DFT results

Task: estimate the HSE06 hybrid DFT result for Ba2GaTaO6 (space group Fm-3m).
Answer: calculated band gap 5.5 eV

Task: estimate the r2SCAN meta-GGA result for hexagonal ScTlSe₂ (space group P6₃/mmc).
Answer: calculated density 6.465 g/cm3, nearest-neighbor distance averaged over all atoms 2.871 Å, unit cell dimension a 3.951 Å, cell parameter along the c axis 15.47 Å and ⟨d⟩ from the Sc site to its 6 NNs 2.733 Å

Q: What does r2SCAN meta-GGA give for Sb on the Sn site in a sheet of SnGeSe₄ (doped with 16.7% antimony)?
A: The out-of-plane distance between the outermost atoms is 3.121 Å, the average distance from the dopant site to its 6 nearest neighbors is 2.698 Å and the change in the in-plane area per atom is 0.075 %.

Task: estimate the HSE06 hybrid DFT result for triclinic C₃₂H₂₈Cl₄CuN₆O₂ (space group P1̄).
Answer: calculated minimum direct band gap 3.26 eV

Q: What does r2SCAN+rVV10 give for monoclinic GeSi₂Te₅ (space group P2₁/c)?
A: The mean atomic volume is 32 Å³/atom.

Task: estimate the r2SCAN meta-GGA result for K2Ti(O2)F4·H2O (space group P21/c).
Answer: electric field gradient Vzz at Ti 1.47 ×10²¹ V/m², asymmetry parameter of the electric field gradient at Ti 0.79, magnitude of e²qQ/h at the Ti site 8.80 MHz and highest Ti NQR frequency 1.76 MHz

Task: estimate the r2SCAN+U result for trigonal Rb₃Ce(AsO₄)₂ (space group P3̄m1).
Answer: ΔE_hull 0.0 meV per atom and calculated density 4.42 g/cm3

Task: estimate the r2SCAN meta-GGA result for MgZrSb (space group I4/mmm).
Answer: color coordinate L* 68, CIELAB a* -6, b* -2 and CIELAB chroma 6

Task: estimate the r2SCAN meta-GGA result for tetragonal NbPt₅Cu (space group P4/mmm).
Answer: real part ε1 of the complex permittivity for 633 nm light 20 and imaginary permittivity ε″ at 633 nm 29

Task: estimate the r2SCAN meta-GGA result for colquiriite-type LiSrAlF₆ (300 K).
Answer: 50% thermal conductivity accumulation frequency at 100 nm grain size 60 cm⁻¹ and 90% thermal conductivity accumulation frequency at 100 nm grain size 159 cm⁻¹

Task: estimate the r2SCAN meta-GGA result for orthorhombic Ca₅LaIn₆ (space group Cmmm).
Answer: color coordinate L* 81, CIELAB a* 1, b* -2 and CIELAB chroma 2

Task: estimate the GGA-PBEsol result for tetragonal PdRh₂Pt (space group I4̄m2).
Answer: mean atomic volume 14 Å³/atom